Crystal & Space group & Theory & Result \\
\hline
BeSiP2 & I-42d & r2SCAN+rVV10 & unit-cell volume 265.6 Å³; number of atoms in the cell 16; volume per atom 16.60 Å³ \\
Mg3LaZr2 & P4/mmm & GGA-PBEsol & unit-cell volume 141.4 Å³; number of formula units Z 1 \\
orthorhombic Eu$_{2}$ReB$_{2}$ & No. 62 & PBE+U & unit-cell volume (20 atoms) 433.2 Å³ \\
B1 KF & - & BLYP & unit-cell volume (Z = 4) 162.8 Å³ \\
trigonal Zr$_{3}$TiC$_{2}$Ge$_{2}$ & No. 156 & GGA-PBEsol & unit-cell volume 122.9 Å³; number of formula units Z 1 \\
tetragonal YSc$_{2}$GaN$_{4}$ & No. 139 & PET-OMat-S (machine-learned potential) & unit-cell volume 193.3 Å³; number of formula units Z 2 \\
orthorhombic Cu$_{2}$HgPbS$_{2}$Te$_{2}$ & No. 42 & HSE & unit-cell volume (32 atoms) 848.6 Å³ \\
rhombohedral Cu$_{2}$MgMn$_{3}$O$_{8}$ & No. 166 & r2SCAN+rVV10 & unit-cell volume (hexagonal axes, 42 atoms) 417.5 Å³; volume per atom 9.940 Å³ \\
triclinic Al$_{7}$O$_{3}$(PO$_{4}$)$_{5}$ & No. 1 & r²SCAN & unit-cell volume (Z = 1) 520.4 Å³ \\
tetragonal KHI$_{2}$ & No. 140 & PET-OMat-S (machine-learned potential) & unit-cell volume 592.9 Å³; number of formula units Z 4 \\
cubic NbCo$_{4}$Al & No. 216 & GGA-PBEsol & unit-cell volume 282.6 Å³; number of atoms in the cell 24; volume per atom 11.77 Å³ \\
monoclinic CuPdBr$_{4}$ & No. 12 & r2SCAN+rVV10 & unit-cell volume (Z = 2) 317.4 Å³ \\